Calculated properties

crystal, space group, method, result
monoclinic Li2ZrO3, C2/c, vdW-DF2, conventional cell volume (24 atoms) 260.2 Å³; volume per atom 10.84 Å³
IrRh2, P-3m1, PBE, unit cell volume 42.71 Å³; number of atoms in the cell 3
TiOsCl6, #43, r2SCAN+U, volume of the conventional unit cell (Z = 8) 1405 Å³
LiCoSc2, #225, LDA, unit cell volume (16 atoms) 243.6 Å³